crystal & space group & functional & remark & result \\
\hline
PtNb & #10 & MACE-MPA-0 (machine-learned potential) & - & cell volume (6 atoms) 99.12 Å³; volume per atom 16.52 Å³ \\
zinc silicon nitride (ZnSiN2) & #156 & PET-MAD-S 1.6 (machine-learned potential) & - & cell volume (4 atoms) 41.74 Å³ \\
Al6TaTi & #123 & PBEsol & - & cell volume (8 atoms) 124.6 Å³ \\
BiLiTe2 & #43 & r2SCAN & - & cell volume 985.3 Å³; number of atoms in the cell 32 \\
Na2PuSbSe4 & P2/m & r2SCAN+rVV10 & - & cell volume (Z = 1) 207.4 Å³ \\
W2CuMgO8 & #3 & PBE & - & cell volume (Z = 1) 135.3 Å³; volume per atom 11.28 Å³ \\
CsCl-type lithium auride & #221 & PET-OMAD-S (machine-learned potential) & - & cell volume (2 atoms) 28.60 Å³ \\
Pb3Y & #221 & LDA & - & cell volume 107.2 Å³; number of formula units Z 1 \\
ScSbSe3 & #160 & PBE+D3(BJ) & - & cell volume (hexagonal axes) 370.5 Å³; number of formula units Z 3 \\
titanium (Ti) & #225 & r2SCAN & - & cell volume (4 atoms) 69.48 Å³ \\
ZnHfP2 & #156 & r2SCAN & - & cell volume (4 atoms) 77.68 Å³ \\
Sb2Se3 & Pnnm & PBE+D3(BJ) & - & cell volume (Z = 4) 517.4 Å³ \\
Hf2NiSi2 & C2/m & r2SCAN & - & cell volume 309.2 Å³; number of formula units Z 4 \\
ordered YPt5Al1.5Ga0.5 & #38 & PET-OMat-S (machine-learned potential) & - & cell volume (32 atoms) 516.4 Å³ \\
hexagonal Na3Sb & P63/mmc & HSE06 & - & cell volume (Z = 2) 233.2 Å³; volume per atom 29.15 Å³ \\
akimotoite (magnesium metasilicate) & - & rigid-ion Morse (force field) & - & cell volume (hexagonal axes, 30 atoms) 277.7 Å³ \\
Au2Mn & #139 & HSE06 & - & cell volume 102.8 Å³; number of formula units Z 2 \\
ZnLu2O4 & #26 & r2SCAN & - & cell volume (Z = 2) 187.6 Å³ \\
CuRb2F5 & #123 & r2SCAN+rVV10 & not the ground state & cell volume 142.2 Å³; number of atoms in the cell 8 \\
AlIrO4 & #65 & PBEsol & - & cell volume 117.9 Å³; number of formula units Z 2 \\
PrMn6In2Sn4 & P6/mmm & PBE & - & cell volume (Z = 1) 242.4 Å³ \\
NiFeSb4 & #10 & r2SCAN & - & cell volume (6 atoms) 124.9 Å³ \\
SnZn3Se5 & #20 & r2SCAN+rVV10 & - & cell volume (36 atoms) 884.2 Å³; volume per atom 24.56 Å³ \\
NiBaGe2 & #63 & r2SCAN & - & cell volume (Z = 4) 348.2 Å³ \\